Simulation summary

r2SCAN+rVV10 run on amorphous Ge34Sb13S30Te23 (remark: a learned potential made the glass) finished: mass density = 4.70 g/cc
r2SCAN meta-GGA run on LaPaC2 (R-3m) finished: ρ = 8.93 g/cc, decomposition energy ΔEd (compound minus competing phases) = 76 meV atom⁻¹, atomization energy per atom = 6.74 eV atom⁻¹, D(EF) = 0.47 per eV per atom
r2SCAN+rVV10 run on Ru2Re(NH3)10Cl10 (C2/m) finished: ρ = 2.63 g/cc
HSE06 hybrid DFT run on Ba2SrCaV2W2O12 (R-3) finished: ρ = 6.97 g/cc
rVV10 run on ordered CdTe0.375Se0.625 (Cm) finished: ρ = 5.736 g/cc, mean NN distance = 2.730 Å, a = 14.40 Å, b-axis lattice constant = 9.127 Å, c-axis lattice parameter = 8.652 Å, conventional-cell β = 121.4 deg
HSE06 hybrid DFT run on Sr4Se3Te (I4/mmm) finished: ρ = 4.554 g/cc, mean NN distance = 3.148 Å, a = 6.394 Å, c-axis lattice parameter = 12.75 Å, avg. distance from Sr to its 6 NNs = 3.195 Å
r2SCAN+rVV10 run on amorphous Al27.6Y12.4O60 (remark: a learned potential made the glass) finished: mass density = 3.84 g/cc
r2SCAN meta-GGA run on Ti2V2AlC3 MAX phase finished: ρ = 4.89 g/cc, decomposition energy ΔEd (compound minus competing phases) = -5 meV atom⁻¹, atomization energy per atom = 6.44 eV atom⁻¹, D(EF) = 0.32 per eV per atom
r2SCAN meta-GGA run on Ni3Al (Fm-3m) finished: ρ = 7.664 g/cc, mean NN distance = 2.427 Å, a = 5.604 Å, average Ni-site bond length (8 nearest neighbors) = 2.427 Å; vs expt.: Ni3Al (Pm-3m): density = 7.5 g/cm³
r2SCAN meta-GGA run on Pb4Zr3TiO12 (P1) finished: ρ = 7.94 g/cc, decomposition energy ΔEd (compound minus competing phases) = 33 meV atom⁻¹, atomization energy per atom = 6.00 eV atom⁻¹
r2SCAN meta-GGA run on Ca4Ir2Pt2C3N (Fmmm) finished: ρ = 7.844 g/cc, mean NN distance = 2.118 Å, a = 7.553 Å, b-axis lattice constant = 7.588 Å, c-axis lattice parameter = 14.55 Å, average Ca-site bond length (4 nearest neighbors) = 2.625 Å
r2SCAN+rVV10 run on BaPdS2 (Cmcm) finished: ρ = 5.05 g/cc, decomposition energy ΔEd (compound minus competing phases) = 15 meV atom⁻¹, atomization energy per atom = 4.65 eV atom⁻¹
r2SCAN meta-GGA run on SrAl3Ge (P4/mmm) finished: ρ = 3.67 g/cc, decomposition energy ΔEd (compound minus competing phases) = 80 meV atom⁻¹, atomization energy per atom = 3.59 eV atom⁻¹, D(EF) = 0.32 per eV per atom
r2SCAN meta-GGA run on ilmenite-type NaNbO3 (R-3) finished: ρ = 4.25 g/cc, atomization energy per atom = 5.95 eV atom⁻¹; vs expt.: NaNbO3 (orthorhombic, Pbcm): density = 4.55 g/cm³
r2SCAN+rVV10 run on CdSn2O5 (C2/c) finished: ρ = 6.87 g/cc, decomposition energy ΔEd (compound minus competing phases) = 90 meV atom⁻¹, atomization energy per atom = 4.53 eV atom⁻¹
r2SCAN+rVV10 run on amorphous Hf70Si19Al11 oxide (remark: a learned potential made the glass) finished: mass density = 7.436 g/cc, modulus of elasticity = 134.206 GPa, average cation coordination number = 5.678, avg. bond length = 2.014 Å, E_form = -3.503 eV atom⁻¹